Computed values

| crystal | symmetry | method | shear modulus μ [GPa] | Young's modulus E [GPa] | Poisson ratio (ν) | crystal density [g/cc] | bulk modulus (K) [GPa] | universal anisotropy index (5G_V/GR + KV/KR − 6) |
|---|---|---|---|---|---|---|---|---|
| CrTiF6 | P-1, No. 2 | r2SCAN+U | 36.4 | 79.1 | 0.09 | 3.55 | 26.0 | 4.0 |